DFT results

formula & space group & method & volume scaling exponent of the magnetic moment & bulk modulus of elasticity [GPa] \\
\hline
NiPd4Pt4 & I4/mmm & r²SCAN & 1.90 & 218 \\
Al2Ti7O15 & P-1, #2 & r2SCAN+U & 0.40 & 212 \\
Sr16V8O31 & P1, #1 & r2SCAN+U & 0.32 & 124 \\
Sr3NiGe2O8 & P-3m1, #164 & r2SCAN+U & -0.01 & 104 \\
Zr2Co12Si7 & P-6 & r²SCAN & 2.71 & 205 \\
Ag3AuF12 & P-1, #2 & r²SCAN & -0.82 & 19.8 \\
VAu2 & Immm & r²SCAN & 0.98 & 139 \\
VAlAsO & P4/nmm, #129 & r²SCAN & 2.87 & 106 \\